When tetragonal Ta<sub>3</sub>Nb (space group P4/mmm) is calculated with r2SCAN, the L* (CIELAB colour) is 70, the a* is 8, the CIELAB b* (+ yellow, − blue) is -4 and the CIELAB chroma is 9.
We ran r2SCAN on hexagonal ScNi<sub>6</sub>Si<sub>4</sub> (space group P-6m2) and found that its L* (CIELAB colour) is 75, its a* is 0.00, its CIELAB b* (+ yellow, − blue) is 5 and its CIELAB chroma is 5.
We ran r2SCAN on orthorhombic Nb<sub>12</sub>CuAl<sub>3</sub> (space group Pmmm) and found that its L* (CIELAB colour) is 82, its a* is 2, its CIELAB b* (+ yellow, − blue) is 3 and its CIELAB chroma is 3.
We ran r2SCAN on cubic SrPtP (space group P2<sub>1</sub>3) and found that its L* (CIELAB colour) is 69, its a* is -3, its CIELAB b* (+ yellow, − blue) is -5 and its CIELAB chroma is 6.
We ran r2SCAN on rhombohedral Sc<sub>4</sub>RuRh<sub>2</sub>Sn (space group R-3m) and found that its L* (CIELAB colour) is 68, its a* is 3, its CIELAB b* (+ yellow, − blue) is -3 and its CIELAB chroma is 4.
We ran r2SCAN on hexagonal TiPdZn (space group P6<sub>3</sub>/mmc) and found that its L* (CIELAB colour) is 84, its a* is -4, its CIELAB b* (+ yellow, − blue) is 9 and its CIELAB chroma is 10.
When L12 Mn<sub>3</sub>Sb (space group Pm-3m) is calculated with r2SCAN, the L* (CIELAB colour) is 73, the a* is 2, the CIELAB b* (+ yellow, − blue) is 0.00 and the CIELAB chroma is 2.
We ran r2SCAN on hexagonal ThAgSn (space group P6<sub>3</sub>/mmc) and found that its L* (CIELAB colour) is 77, its a* is 3, its CIELAB b* (+ yellow, − blue) is -1 and its CIELAB chroma is 3.
When tetragonal Nb<sub>2</sub>CoPd (space group P4/mmm) is calculated with r2SCAN, the L* (CIELAB colour) is 82, the a* is 1, the CIELAB b* (+ yellow, − blue) is 5 and the CIELAB chroma is 5.
We ran r2SCAN+rVV10 on CaLa3Y3Se8 (space group R-3m) and found that its L* (CIELAB colour) is 39, its a* is 7, its CIELAB b* (+ yellow, − blue) is -3 and its CIELAB chroma is 7.
When LaZnGa6 (space group P4/mmm) is calculated with r2SCAN, the L* (CIELAB colour) is 82, the a* is 2, the CIELAB b* (+ yellow, − blue) is -4 and the CIELAB chroma is 4.
We ran r2SCAN on Y4PdPS2 (space group P2/m) and found that its L* (CIELAB colour) is 65, its a* is -6, its CIELAB b* (+ yellow, − blue) is 0.00 and its CIELAB chroma is 6.